DFT results

| Compound | Space group | System | Theory | Result |
|---|---|---|---|---|
| calcium indate | Cmcm | +1% equibiaxial strain in (100) | r2SCAN+D4 | mean atomic volume 13 Å³ per atom |
| Ag1 Ho1 Sn1 | P6_3mc | (0001)-oriented surface, terminated by Ag over Sn | r²SCAN | work function 4.9 eV |
| Al1 Ir1 Ni1 Ti1 | F-43m | - | r²SCAN | mean atomic volume 14 Å³ per atom |
| BaSr15 | P4/mmm | (001) surface, ending in 2 Sr over 2 Sr, 2 Sr, 2 Sr, 2 Sr, 2 Sr and BaSr | r²SCAN | work function 2.6 eV |
| C1 Sc1 Sn1 Zr1 | P6_3mc | - | PBEsol + SOC | unscreened plasma energy ħω_pl 3.6 eV; root-mean-square Fermi velocity 0.59 ×10⁶ m/s; N(EF) for both spins 0.25 per eV per atom; EPC constant λ 0.18; transport EPC parameter 0.19; median phonon energy weighted by α_tr²F(ω)/ω 26 meV |
| CuRe2O8·4H2O | P-1 | - | r2SCAN+rVV10 | mean atomic volume 11 Å³ per atom |
| As1 Ge1 Se1 | Pnna | - | r2SCAN+rVV10 | exfoliation energy normalised by in-plane area 18.0 meV/Å^2 |
| X2-Lu2SiO5 | C2/c | Zr on Lu's site, site 8f at 0.14 0.12 0.84 | HSE | ε(0/+) − Ev 5.36 eV; Ec − ε(0/+) 0.89 eV; ε(-/0) − Ev 6.19 eV; Ec − ε(-/0) 0.06 eV |